Calculations on rhombohedral GaAl$_6$P$_4$As$_3$ (#160) with PET-OMat-S (machine-learned potential) yield a conventional cell volume (hexagonal axes) of 923.4 Å³ and a number of formula units Z of 3.